Calculated properties

crystal, space group, system, method, remark, highest zone-center phonon [cm-1]
Li2TeO3, P321, -, PBEsol, without LO-TO splitting, 729
rhombohedral Hf₅C₄S, R3̄m, -, SevenNet-0 (machine-learned potential), without LO-TO splitting, 641
Tl2HgSiSe4, I-42m, +2.4% shear strain between [110] and [001], r²SCAN, without LO-TO splitting, 396
orthorhombic RuAuO₃, Pmmm, -, PBEsol, without LO-TO splitting, 843
rhombohedral AuGaO₂, R3̄m, -, r²SCAN, without LO-TO splitting, 679
rhombohedral Ca₂LaBiO₆, R3̄, -, HISS, without LO-TO splitting, 678
PbCu2(SeO3)2Br2, Cmcm, -, r²SCAN, has imaginary modes; without LO-TO splitting, 801
orthorhombic Mg₃ZnGa₄, Immm, -, PBEsol, without LO-TO splitting, 260